compound	space group	theory	mean distance from the Al site to its 6 nearest neighbours [Å]
Ag2AlGaGeO6	C2	r2SCAN	1.920